Q: What does r2SCAN with HSE06 band edges give for Al on Si's site in Al2Si2O7 (space group C2/c)?
A: The 0–0 transition energy for electron capture starting from charge state 0 is 5.53 eV, the Franck–Condon relaxation energy on electron trapping by the 0 charge state is 1.20 eV, the mean phonon energy of the q → q − 1 electron-capture transition with q = 0 is 82 meV, the lower bound on the Huang–Rhys factor S for electron capture in charge state 0 is 14.6, the classical electron capture barrier ΔEb (initial charge 0) is 3.90 eV and the photoluminescence peak energy for radiative recombination of a conduction-band electron with the defect in charge state 0 is 4.33 eV.

Q: What does G0W0 with the Bethe-Salpeter equation (from r2SCAN) give for Ca2WMoO8 (space group I-4)?
A: The computed optical energy gap from BSE on top of G0W0 is 4.42 eV, the lowest G₀W₀-BSE excitation energy at Q = 0 is 4.42 eV and the computed electron–hole binding energy counted in the optical gap E_opt is 1.60 eV.

Q: What does r2SCAN with HSE06 band edges give for interstitial H (H_i) in Y6SeO12 (space group R-3)?
A: The zero-phonon line (ZPL) for hole capture at q = -1 is 2.08 eV, the Franck–Condon relaxation energy on hole trapping by the -1 charge state is 0.76 eV, the mean phonon energy ħω for hole capture at q = -1 is 59 meV, the Huang–Rhys factor (lower bound) for hole capture in the -1 charge state is 12.9, the classical barrier ΔEb for non-radiative hole capture in the -1 charge state is 0.57 eV and the emission maximum assuming radiative hole capture by a center of charge -1 is 1.31 eV.

Task: estimate the r2SCAN result for HfZrMnCo (space group F-43m).
Answer: maximum local spin magnetic moment μ_spin within a sphere 1.26 Bohr magnetons